Compound	Symmetry	Functional	Result
cubic Cs3AsS4	I-43m	LDA	cell volume (Z = 2) 525.2 Å³
Ga6PN2As3	P31m	r²SCAN	unit-cell volume 216.6 Å³; number of atoms in the cell 12